DFT results

With r²SCAN, we obtain for Co₃PdSb₈ [P2/m] a formation energy relative to the convex hull of 31 meV/atom, a cohesive energy of 3.37 eV per atom, a DOS(E_F) of 0.26 per eV per atom, a Sommerfeld constant without mass enhancement of 7.3 mJ/(mol K²), a mass density of 8.27 g/cc and a formation energy with SOC of -0.149 eV per atom.
With PBEsol+DMFT, we obtain for Nb₂Al [I4/mmm] a linear specific heat coefficient γ of 9.756 mJ/(mol K²).